Ba3RhZn2 (Pnma) | DFT-r2SCAN | net magnetic moment μ: 0.00 μB per atom
La6O8Se (R-3) | DFT-r2SCAN | per-axis rms displacement of La atoms from equilibrium at 0 K: 0.035 Å | per-axis rms displacement of O atoms from equilibrium at 0 K: 0.064 Å | per-axis rms displacement of Se atoms from equilibrium at 0 K: 0.038 Å
Y2ScSi2 (P4/mbm) | DFT-r2SCAN | shear modulus: 66.0 GPa | modulus of elasticity in tension: 158 GPa | Poisson's ratio (μ): 0.20 | calculated density: 4.15 g/cm3 | incompressibility K: 86.3 GPa | universal anisotropy index A^U: 0.20
Ag4GeP10 (R3m), at T = 300 K | DFT-r2SCAN (remark: metallic, and in good metals electrons carry most of the heat; the lattice part leaves out scattering by electrons, so may be too high) | lattice thermal conductivity κL: 2.0 W/(m K) | kL (no isotope scattering): 2.0 W/(m K) | lattice thermal conductivity including grain-boundary scattering (100 nm grains): 1.2 W/(m K) | lattice thermal diffusivity: 1.1 mm²/s | isochoric heat capacity Cv: 1.83 MJ/(m³ K) | heat-capacity-weighted anharmonic linewidth (% of frequency): 2.8
tetradymite-type Hf2PTe2 | DFT-r2SCAN | superconducting gap Δ: 0.024 meV | London magnetic penetration depth: 62 nm | ξ: 4400 nm | Sommerfeld constant γ including the electron-phonon factor (1 + λ): 4.7 mJ/(K² mol of formula units) | Fermi-level density of states g(EF) summed over spin: 0.29 per eV per atom | plasma frequency: 3.8 eV
Ag2ZnAuCl6 (P1) | r2SCAN+rVV10 shifted to the HSE06 gap | theoretical absorption onset relative to the band gap: 0.04 eV | threshold energy for direct absorption of 10 per micrometer: 1.74 eV | absorption coefficient at 589 nm from direct transitions: 0.00 per μm | ideal solar conversion efficiency of a 0.5 micron thick PV cell without phonon-assisted absorption: 13.9 %
Sr2AgFe2N3 (C2/c) | DFT-r2SCAN | linear pressure coefficient of Eg: -13.2 meV/GPa | theoretical band-gap deformation potential dE_g/d ln V: 1.07 eV | theoretical hydrostatic deformation potential of the lowest direct gap (dE/d ln V): 0.78 eV | logarithmic volume derivative of the magnetic moment: 0.65 | incompressibility K: 81.4 GPa
melt-quenched amorphous Si25B12.3O51.4N11.3 | r2SCAN+rVV10 (remark: a learned potential made the glass) | mean Born effective charge of boron: 2.11 e | mean Born effective charge of nitrogen: -1.92 e | mean Born effective charge of oxygen: -1.67 e | mean Born effective charge of silicon: 3.25 e
In2AlGaTe3Se (Cm) | DFT (LDA) (remark: doubtful: it includes the strain energy of another functional's geometry) | ΔH_mix relative to In2AlGaSe4 (Cm) and In2AlGaTe4 (Cm): -2.896 meV per atom
Ba2YRhO6 (Fm-3m) | DFT-r2SCAN | mean Rh spin magnetic moment including the spin polarization it induces: 1.99 μB
Ga2CrPuO8 (Cmmm) | r2SCAN+U | spin splitting between the valence band edges: 0.66 eV | opposite-spin conduction band edge above the CBM: 1.39 eV
SrCa6Ir (C2/c) | DFT-r2SCAN | shortest Ca–Ir distance: 2.74 Å | shortest Sr–Ca distance: 4.02 Å
Bi3AsTe6 (R3m) | derived from perturbation theory for the dielectric response (r2SCAN) | largest principal refractive index: 5.78 | average Born effective charge of Bi: 6.00 e
C12H30N8O6Pt (P-1) | r2SCAN+rVV10 | average Bader charge of Pt: 0.77 e | average Bader charge of C: 0.68 e | average Bader charge of O: -1.27 e | average Bader charge of N: -1.24 e | average Bader charge of H: 0.29 e
CsTl3Cl4 (Cmmm) | r2SCAN+rVV10 | distance to the convex hull: 51 meV per atom | E_coh: 3.08 eV atom⁻¹ | calculated density: 5.36 g/cm3 | formation energy with SOC: -1.378 eV atom⁻¹
InGa2AlSb4 (I-42m) | r2SCAN+rVV10 | E_f: -0.20 eV atom⁻¹